Computed values

SiBS$_3$ (No. 36) by HSE06+D3 => total spin moment 0.00 μB per formula unit
Ba2Cu2Ga (R-3m) by r2SCAN+rVV10 => magnetic moment 0.4 μB per formula unit
IrPd$_5$ (No. 187) by r2SCAN meta-GGA => total spin moment 2.37 μB per formula unit
Li2WMoAl4 (P4/mmm) by r2SCAN meta-GGA => magnetic moment 0.18 μB per formula unit
NdSbTe (No. 129) by r2SCAN+rVV10 (remark: 4f moments left out) => total magnetic moment 0.00 μB per formula unit
RbSiBO$_4$ (No. 173) by GGA-PBE => total magnetic moment per formula unit 0.00 μB
TaCo$_4$Al$_3$ (No. 139) by HSE12 => total magnetic moment per formula unit 2.87 μB
Ba$_2$LaRhO$_6$ (No. 225) by r2SCAN+D3(BJ) => magnetic moment per formula unit 2.0 μB
Cs$_6$Ta$_5$ReOCl$_2$F$_{32}$ (No. 1) by r2SCAN+rVV10 => magnetic moment per formula unit 0.00 μB
Co$_2$NiRuAl$_4$ (No. 25) by r2SCAN meta-GGA (remark: another spin order may be lower) => net magnetic moment per formula unit 0.51 μB
Rb2Co3O4 (C2/c) by r2SCAN meta-GGA => magnetic moment 0.00 μB per formula unit
RbPuGeS$_4$ (No. 2) by r2SCAN+rVV10 => total spin moment 5.00 μB/formula unit
CuZr$_2$O$_5$ (No. 9) by r2SCAN meta-GGA => net moment per formula unit 0.00 μB
CsGaSBr$_2$ (No. 33) by GGA-PBEsol => total magnetic moment per formula unit 0.00 μB
Ba16AgAl6NbSb8S40 (Cm) by HSEsol => magnetic moment 0.00 μB/formula unit
iron tetraphosphide (FeP$_4$) (No. 20) by GGA-PBE => total magnetic moment per formula unit 0.00 μB
NiZnGe$_2$O$_6$ (No. 15) by PBE+U (remark: other calculations of this phase find no net moment) => total magnetic moment 2.0 μB per formula unit
Ge$_2$Te$_3$ (No. 2) by r2SCAN meta-GGA => net magnetic moment 0.00 μB/formula unit
NbVO5 (Cc) by r2SCAN meta-GGA => net moment 0.00 μB per formula unit
UCs₂I₆ (P3̄m1) by PBEsol+U (remark: another spin order may be lower) => total magnetic moment per formula unit 2.00 μB
Mn$_2$SiGe (No. 4) by HSE06 hybrid DFT => net moment 4.79 μB per formula unit
PmCo2Si2 (I4/mmm) by r2SCAN meta-GGA (remark: 4f moments left out) => magnetic moment 0.00 μB/formula unit
KNa$_2$BN$_2$ (No. 139) by r2SCAN meta-GGA => total magnetic moment 0.00 μB/formula unit
W$_3$ReB$_4$ (No. 38) by r2SCAN meta-GGA => magnetic moment 0.00 μB/formula unit